TiP₂ (Pnma, no. 62) by r2SCAN => phonon cutoff energy 53 meV
HgPd₅As (P4/mmm, no. 123) by r2SCAN => phonon cutoff energy 30 meV
Al₂Ga₂Ca (I4/mmm, no. 139) by r2SCAN => phonon cutoff energy 37 meV
ZnCdTe₂ (P4̄m2, no. 115), free carriers (electrons) by PBEsol on HSE06 bands+SOC => phonon cutoff energy 24 meV
Hf₂S (P6₃/mmc, no. 194) by PBEsol+SOC => phonon cutoff energy 41 meV
HoPt (Pnma) by r2SCAN => phonon cutoff energy 18 meV
thiospinel Ir₂CuS₄ by r2SCAN => phonon cutoff energy 50 meV
Zr₅CSb₃ (P6₃/mcm, no. 193) by PBEsol+SOC => phonon cutoff energy 77 meV
anti-Th3P4-type La₄Sb₃ by PBEsol+SOC => phonon cutoff energy 18 meV
hexagonal CdS, p-type carriers by PBEsol on HSE06 bands+SOC => phonon cutoff energy 37 meV
α-Zr (P63/mmc) by r2SCAN => phonon cutoff energy 26 meV
Au₂Nb₃ (I4/mmm, no. 139) by PBEsol+SOC => phonon cutoff energy 31 meV